In<sub>4</sub>P<sub>3</sub>As [Amm2, no. 38] by MACE-MPA-0 (machine-learned potential) → unit cell volume 437.8 Å³, number of formula units Z 2, volume per atom 27.36 Å³
TaO2H [P4/mmm] by DFT (PBEsol) → unit cell volume (Z = 1) 55.96 Å³, volume per atom 13.99 Å³